Calculated properties

Pd(001) deposited on bixbyite-type Sc2O3(110)
functional: r2SCAN+rVV10
remark: this method failed a lab check: a work of adhesion's change between two substrates
work of separation: 1.36 J m-2
min(W_sep, 2γ_metal): 1.36 J m-2
contact angle: 111 degrees